* CuFe2P3O12 [R-3c]: hybrid DFT (HSE06) theoretical E_g^dir 1.09 eV
* Au2CaF12 [P-4m2]: r2SCAN+rVV10 crystal density 4.70 g cm⁻³
* Sn2Ag4Se5 [C2/m], Bi incorporated on the Sn sublattice (BiSn), 1 in 6: DFT-PBEsol density of states within about 0.4 eV of the Fermi energy 0.417 states/eV per atom
* Al5Co2Y [Immm]: DFT (r2SCAN) real permittivity ε′ at 633 nm 2.2, optical dielectric constant (imaginary part, 633 nm) 19
* Al2VO7H3 [C2/m]: r2SCAN + spin-orbit coupling SOC-induced valence-band spin splitting 0.00 meV, valence-band spin-splitting constant 0.00 eV Å, conduction-electron spin splitting 0.00 meV, conduction-band spin-splitting coefficient α 0.00 eV Å
* Co6Hf5Mg [Immm]: DFT (r2SCAN) magnetic moment at the Mg site -0.06 μ_B
* IrHf2Si2, (100)-oriented film, about 8 Å thick (on the ordered crystal's own axes), with Ni for the outermost Ir: vdW-DF2 E_vac − E_F 4.4 eV
* lead manganite [R-3c]: r2SCAN+U+rVV10 net magnetic moment μ 0.6 μB per atom
* Co5RuMoW [C2]: hybrid DFT (HSE06) (remark: doubtful: it includes the strain energy of another functional's geometry) E_f 0.5 eV atom⁻¹
* MgCa2Cl6 [C2/m]: r2SCAN+rVV10 average volume of calcium atoms by Bader partitioning 13.0 Å³, average volume of magnesium atoms by Bader partitioning 5.7 Å³, average volume of chlorine atoms by Bader partitioning 33.3 Å³
* SnCo10Fe7Ge2 [I4/mmm], double counting: fixed, bands: r2scan, kelvin: 600: r2SCAN+DMFT at 600 K with a fixed double counting smaller of the magnetic-ion shares of the valence and conduction band edge states in DMFT, taken as 0 when no gap exists or a wide band sets it 0.00 %, DMFT average long-lived local moment per Fe atom 2.52 μ_B
* palladium(IV) oxide [Pa-3]: DFT (r2SCAN) crystal density 7.86 g cm⁻³, formation energy with respect to competing phases 69 meV/atom, E_coh per atom 3.64 eV atom⁻¹, total density of states (TDOS) at E_F 0.43 per eV per atom [expt.: PdO2 (rutile, P42/mnm): density = 7.44 g/cm³ (powder, pycnometric)]
* Al2RhNi [P4/mmm]: DFT (r2SCAN) lowest zone-centre optic mode frequency (negative when imaginary) 135.4 cm-1
* ordered BaTe0.5Se2.5 [Cm], holes in the valence band: r2SCAN + spin-orbit coupling (remark: The undoped crystal's own electrons and holes change the coefficient by 10 μV/K or more up to 10¹⁸ per cm³ at 600 K and up to 10¹⁹ at 900 K, and the second set's often at heavier doping and lower temperature too. Those values, of which some even have their sign reversed, hang on the gap, and on giving electrons and holes the same relaxation time. r2SCAN usually makes a gap too narrow. HSE06 gives these bands a gap of 0.99 eV) Seebeck coefficient (1e+18 cm⁻³ doping, 300 K) 532 μV/K, Seebeck coefficient (1e+19 cm⁻³ doping, 300 K) 338 μV/K, Seebeck coefficient (1e+20 cm⁻³ doping, 300 K) 164 μV/K, Seebeck coefficient (1e+21 cm⁻³ doping, 300 K) 43 μV/K
* ordered Ga0.25Al0.75Sb [Cm]: hybrid DFT (HSE06) theoretical smallest direct gap 1.050 eV
* Cs2LiBiCl6 [Fm-3m]: r2SCAN+rVV10 5p-projected electron count per Cs site in the occupied bands 6.0, DOS-weighted average of E − E_VBM over occupied Cs 5p states -6.35 eV, 6s-projected electron count per Bi site in the occupied bands 2.0, DOS-weighted average of E − E_VBM over occupied Bi 6s states -8.76 eV, 6p-projected electron count per Bi site in the occupied bands 1.8, 3p-projected electron count per Cl site in the occupied bands 5.6